Simulation summary

Ra$_2$MnMoO$_6$ (Fm-3m) | r2SCAN+U shifted to the HSE06 gap | direct optical absorption coefficient α at λ = 589 nm: 0.00 per μm | ideal solar cell efficiency η (thickness L = 0.5 μm, direct absorption): 4.5 %
TiAuGa (F-43m) | r2SCAN shifted to the HSE06 gap | direct optical absorption coefficient α at λ = 589 nm: 92 per μm | ideal solar cell efficiency η (thickness L = 0.5 μm, direct absorption): 20.7 %
Rb2TeI6 (Fm-3m) | r2SCAN+rVV10 shifted to the HSE06 gap | direct optical absorption coefficient α at λ = 589 nm: 3.1 per μm | ideal solar cell efficiency η (thickness L = 0.5 μm, direct absorption): 16.0 %
RbK2MnH6 (#225) | r2SCAN shifted to the HSE06 gap | direct optical absorption coefficient α at λ = 589 nm: 0.00 per μm | ideal solar cell efficiency η (thickness L = 0.5 μm, direct absorption): 1.0 %
Sr$_3$PBr$_3$ (I4$_1$32) | r2SCAN+rVV10 shifted to the HSE06 gap | direct optical absorption coefficient α at λ = 589 nm: 0.00 per μm | ideal solar cell efficiency η (thickness L = 0.5 μm, direct absorption): 6.7 %
sulvanite-type Cu$_3$TaSe$_4$ | r2SCAN shifted to the HSE06 gap | direct optical absorption coefficient α at λ = 589 nm: 0.00 per μm | ideal solar cell efficiency η (thickness L = 0.5 μm, direct absorption): 3.3 %
Ra2ZnPuO6 (Fm-3m) | r2SCAN shifted to the HSE06 gap | direct optical absorption coefficient α at λ = 589 nm: 0.00 per μm | ideal solar cell efficiency η (thickness L = 0.5 μm, direct absorption): 5.9 %
CsK$_2$Bi (Fm-3m) | r2SCAN shifted to the HSE06 gap + SOC | direct optical absorption coefficient α at λ = 589 nm: 24 per μm | ideal solar cell efficiency η (thickness L = 0.5 μm, direct absorption): 19.3 %
Am2Ge2O7 (Fd-3m) | r2SCAN shifted to the HSE06 gap | direct optical absorption coefficient α at λ = 589 nm: 2.4 per μm | ideal solar cell efficiency η (thickness L = 0.5 μm, direct absorption): 20.9 %